Simulation summary

HfSiO4 in I41/amd, N on O's site next to N on O's site | hybrid DFT (HSE06) (remark: shallow levels aren't counted) | minimum stable charge -2 e